Calculated properties

| compound | symmetry | functional | remark | mean electron effective mass [m_e] |
|---|---|---|---|---|
| Rb2AsSiH | P21/m | TPSS | - | 0.24 |
| BaTiSn2O6 | P4mm | OFR2 | doubtful: it relaxed to a cell whose proportions differ from the given one's by over 8% | 0.32 |